derived from the RPA on the spins' coupling (on r2SCAN+U's orbitals) run on BaMnF4 in Cmc2_1, No. 36 finished: absolute difference in energy between parallel spins and the best other order by the RPA = 13 meV per magnetic atom